Calculated properties

Formula; Space group; Theory; Remark; Bulk over shear modulus; Longitudinal sound speed [km/s]; Transverse sound speed [km/s]; Mean sound speed [km/s]; Debye temperature [K]; Minimum lattice thermal conductivity [W/(m K)]
Mn₂Ni; I4₁/amd, #141; r2SCAN; metallic, and in good metals electrons carry most of the heat; 1.76; 5.36; 3.05; 3.39; 433; 1.2